Simulation summary

Crystal	Symmetry	Case	Method	Volume [Å³/atom]
orthorhombic MgZn2S3	No. 36	-	r²SCAN	20.6
hexagonal Ca3GaAsO3	No. 194	-	r2SCAN+D4	20.0
chalcopyrite-type CuPN2	-	-1.6% equibiaxial strain in (110)	r2SCAN-L	9.5
monoclinic ordered In0.5Al0.25Ga0.25Sb0.25As0.75	No. 8	-	SCAN+rVV10	26.7